Simulation summary

Formula; Symmetry; Functional; Result
SnAuAs; C2; SevenNet-l3i5 (machine-learned potential); volume of the unit cell (Z = 4) 320.2 Å³
SnPbSe2; P4/mmm; PET-OMAD-S (machine-learned potential); "volume of the unit cell (Z = 1) 109.7 Å³; volume per atom 27.43 Å³"
zircon-type erbium vanadate; -; vdW-DF3-opt2; "volume of the unit cell (Z = 4) 312.2 Å³; volume per atom 13.01 Å³"
TiNbRu3Al; Amm2; r²SCAN; "volume of the unit cell 174.6 Å³; number of atoms in the cell 12; volume per atom 14.55 Å³"
Ga3B3N5P; P3m1; r2SCAN+rVV10; "volume of the unit cell 117.6 Å³; number of atoms in the cell 12; volume per atom 9.802 Å³"
PtSnSe4; Imma; SG4; volume of the unit cell (24 atoms) 596.9 Å³
CuSbN2; I-42d; PET-OMAD-S (machine-learned potential); volume of the unit cell (Z = 4) 210.2 Å³
AlRh2W; P4/mmm; r²SCAN; "volume of the unit cell (4 atoms) 55.54 Å³; volume per atom 13.89 Å³"
Al2InP2As; P3m1; GFN1-xTB (tight binding); volume of the unit cell (Z = 1) 138.4 Å³
YGaO3; C2/m; PBE; "volume of the unit cell 277.3 Å³; number of formula units Z 4"
AgCuBa4Si6; Fmm2; PBEsol; "volume of the unit cell 1199 Å³; number of formula units Z 4"
Cd4TeSe3; P-43m; PET-OMAD-S (machine-learned potential); "volume of the unit cell 236.8 Å³; number of atoms in the cell 8"
AgPtC; P-3; r²SCAN; "volume of the unit cell 1014 Å³; number of atoms in the cell 72; volume per atom 14.08 Å³"
BeSiP2; Pmn21; PBEsol; volume of the unit cell (8 atoms) 132.3 Å³
IrCo3Si8; C2/m; PBEsol; "volume of the unit cell 315.3 Å³; number of formula units Z 2"
TaHfB4; Pmmm; r2SCAN+SOC; volume of the unit cell (Z = 1) 56.70 Å³
wurtzite-derived zinc silicon nitride; -; PBE; volume of the unit cell (16 atoms) 169.5 Å³
Pb2NaS6I; Fm-3m; SevenNet-0 (machine-learned potential); "volume of the unit cell (40 atoms) 994.8 Å³; volume per atom 24.87 Å³"
Ni2Pt4VTa; C222; PBEsol; "volume of the unit cell 221.4 Å³; number of atoms in the cell 16"
PdCaH2; R-3m; PET-OMat-S (machine-learned potential); "volume of the unit cell (hexagonal axes) 178.2 Å³; number of atoms in the cell 12"
TcHoSi; Pnma; r²SCAN; "volume of the unit cell 214.6 Å³; number of formula units Z 4"
Ga6PdCa; P4/mmm; LDA; volume of the unit cell (Z = 1) 143.0 Å³
Ta2NiAs; P21/m; PBEsol; volume of the unit cell (Z = 2) 119.9 Å³
bismuth antimonide (BiSb); Imm2; r2SCAN+D4; "volume of the unit cell 132.9 Å³; number of formula units Z 2"